DFT (r2SCAN) gives ZrRhSi (space group #62) a 4d orbital population per Zr atom (occupied states) of 3.0, a mean energy of the filled zirconium 4d states measured from the Fermi level of -2.37 eV, a 4d orbital population per Rh atom (occupied states) of 8.3, a mean energy of the filled rhodium 4d states measured from the Fermi level of -3.20 eV, a 3p orbital population per Si atom (occupied states) of 2.9 and a mean energy of the filled silicon 3p states measured from the Fermi level of -3.50 eV.

r²SCAN+rVV10 predicts that CsGaS2-mC16 has a 5p orbital population per Cs atom (occupied states) of 6.0, a Cs 5p-band center vs. VBM (occupied states) of -7.45 eV, a 4s orbital population per Ga atom (occupied states) of 0.9, a Ga 4s-band center vs. VBM (occupied states) of -6.81 eV, a 4p orbital population per Ga atom (occupied states) of 1.7 and a 3p orbital population per S atom (occupied states) of 4.8.

r²SCAN+rVV10 predicts that CsRbUSe3 (space group #15) has a 5p orbital population per Cs atom (occupied states) of 6.0, a Cs 5p-band center vs. VBM (occupied states) of -8.50 eV, a 4p orbital population per Rb atom (occupied states) of 6.0, a Rb 4p-band center vs. VBM (occupied states) of -10.90 eV, a 6d orbital population per U atom (occupied states) of 2.4 and a 5f orbital population per U atom (occupied states) of 2.8.

r²SCAN+rVV10 predicts that TaTe2 (space group C2/m) has a 5d orbital population per Ta atom (occupied states) of 4.0, a mean energy of the filled tantalum 5d states measured from the Fermi level of -2.68 eV, a 5s orbital population per Te atom (occupied states) of 1.8, a mean energy of the filled tellurium 5s states measured from the Fermi level of -11.55 eV, a 5p orbital population per Te atom (occupied states) of 4.2 and a mean energy of the filled tellurium 5p states measured from the Fermi level of -3.25 eV.

r²SCAN+U predicts that Rb2NaCeBr6 (space group #14) has a 4p orbital population per Rb atom (occupied states) of 6.0, a Rb 4p-band center vs. VBM (occupied states) of -10.36 eV, a 5d orbital population per Ce atom (occupied states) of 1.6, a 4f orbital population per Ce atom (occupied states) of 1.2, a Ce 4f-band center vs. VBM (occupied states) of -0.15 eV and a 4p orbital population per Br atom (occupied states) of 5.6.

r²SCAN+rVV10 gives Na3Ba2EuBiSb2 (space group #38) a 5p orbital population per Ba atom (occupied states) of 6.0, a Ba 5p-band center vs. VBM (occupied states) of -14.34 eV, a 5d orbital population per Eu atom (occupied states) of 1.4, a 4f orbital population per Eu atom (occupied states) of 7.0, a Eu 4f-band center vs. VBM (occupied states) of -0.13 eV and a 6s orbital population per Bi atom (occupied states) of 1.8.

DFT (r2SCAN) predicts that Sr2PdAuAl4 (space group #38) has a 4d orbital population per Pd atom (occupied states) of 9.4, a mean energy of the filled palladium 4d states measured from the Fermi level of -3.93 eV, a 5d orbital population per Au atom (occupied states) of 9.6, a mean energy of the filled gold 5d states measured from the Fermi level of -5.83 eV, a 3p orbital population per Al atom (occupied states) of 2.5 and a mean energy of the filled aluminum 3p states measured from the Fermi level of -2.69 eV.

r²SCAN+rVV10 gives BaSrSb3 (space group #52) a 5p orbital population per Ba atom (occupied states) of 6.0, a mean energy of the filled barium 5p states measured from the Fermi level of -13.71 eV, a 5s orbital population per Sb atom (occupied states) of 1.8, a mean energy of the filled antimony 5s states measured from the Fermi level of -9.08 eV, a 5p orbital population per Sb atom (occupied states) of 4.0 and a mean energy of the filled antimony 5p states measured from the Fermi level of -2.34 eV.

DFT (r2SCAN) predicts that Sr2Pd4Sn3Sb (space group #115) has a 5s orbital population per Sb atom (occupied states) of 1.7, a mean energy of the filled antimony 5s states measured from the Fermi level of -9.67 eV, a 5p orbital population per Sb atom (occupied states) of 3.6 and a mean energy of the filled antimony 5p states measured from the Fermi level of -3.30 eV.

DFT (r2SCAN) gives BaAuIn2Si (space group #107) a 5p orbital population per Ba atom (occupied states) of 6.0, a mean energy of the filled barium 5p states measured from the Fermi level of -13.74 eV, a 5d orbital population per Au atom (occupied states) of 9.6, a mean energy of the filled gold 5d states measured from the Fermi level of -5.03 eV, a 5s orbital population per In atom (occupied states) of 1.3 and a mean energy of the filled indium 5s states measured from the Fermi level of -5.35 eV.

DFT (r2SCAN) gives Li2ZrSe2S (space group #71) a 4d orbital population per Zr atom (occupied states) of 2.6, a 4p orbital population per Se atom (occupied states) of 4.8, a Se 4p-band center vs. VBM (occupied states) of -2.17 eV, a 3p orbital population per S atom (occupied states) of 5.0 and a S 3p-band center vs. VBM (occupied states) of -2.63 eV.

r²SCAN+U predicts that CuCoPdO4 (space group Imma) has a 2p orbital population per O atom (occupied states) of 4.9 and an O 2p-band center vs. VBM (occupied states) of -4.54 eV.